We ran r²SCAN+rVV10 on the 121Sb Mössbauer spectrum of Fr3InSb2 (Ibam) and found that its isomer shift against InSb (Sb) is 0.23 mm/s, its quadrupole coupling (Sb) is 11.13 mm/s, its field gradient Vzz (Sb) is -25.4 ×10²¹ V/m² and its field gradient's asymmetry (Sb) is 0.25.
We ran r²SCAN+rVV10 on the 121Sb nuclear gamma resonance (NGR) spectrum of K8Sb2Po (Immm) and found that its isomer shift against InSb (Sb) is 1.10 mm/s, its quadrupole coupling (Sb) is 2.43 mm/s, its field gradient Vzz (Sb) is -5.55 ×10²¹ V/m² and its field gradient's asymmetry (Sb) is 0.17.
When the 121Sb nuclear gamma resonance (NGR) spectrum of AcZrSbO6 (P-31c) is calculated with r2SCAN, the isomer shift against InSb (Sb) is 8.22 mm/s, the quadrupole coupling (Sb) is -0.42 mm/s, the field gradient Vzz (Sb) is 0.96 ×10²¹ V/m² and the field gradient's asymmetry (Sb) is 0.00.
When the 121Sb nuclear gamma resonance (NGR) spectrum of Hf6PtSb2 (P-62m) is calculated with r2SCAN, the isomer shift against InSb (Sb) is 2.41 mm/s, the quadrupole coupling (Sb) is 0.38 mm/s, the field gradient Vzz (Sb) is -0.86 ×10²¹ V/m² and the field gradient's asymmetry (Sb) is 0.00.
We ran r²SCAN+rVV10 on the 121Sb nuclear gamma resonance (NGR) spectrum of K2Ba3Cu2Sb2S10 (C2/m) and found that its isomer shift against InSb (Sb) is -2.41 mm/s, its quadrupole coupling (Sb) is 11.74 mm/s, its field gradient Vzz (Sb) is -26.8 ×10²¹ V/m² and its field gradient's asymmetry (Sb) is 0.07.
We ran r²SCAN+rVV10 on the 121Sb nuclear gamma resonance (NGR) spectrum of La3Sb (Pm-3m) and found that its isomer shift against InSb (Sb) is 1.68 mm/s and its quadrupole coupling (Sb) is 0.00 mm/s.
We ran r2SCAN on the 121Sb nuclear gamma resonance (NGR) spectrum of Ca2MgSbN (P4/mmm) and found that its isomer shift against InSb (Sb) is 1.60 mm/s, its quadrupole coupling (Sb) is 6.85 mm/s, its field gradient Vzz (Sb) is -15.6 ×10²¹ V/m² and its field gradient's asymmetry (Sb) is 0.00.
When the 121Sb nuclear gamma resonance (NGR) spectrum of BaBi2Sb (C2/m) is calculated with r²SCAN+rVV10, the isomer shift against InSb (Sb) is -1.43 mm/s, the quadrupole coupling (Sb) is 19.02 mm/s, the field gradient Vzz (Sb) is -43.4 ×10²¹ V/m² and the field gradient's asymmetry (Sb) is 0.17.
When the 121Sb nuclear gamma resonance (NGR) spectrum of K2LiSbBr6 (R-3) is calculated with r²SCAN+rVV10, the isomer shift against InSb (Sb) is -9.88 mm/s, the quadrupole coupling (Sb) is -0.24 mm/s, the field gradient Vzz (Sb) is 0.56 ×10²¹ V/m² and the field gradient's asymmetry (Sb) is 0.00.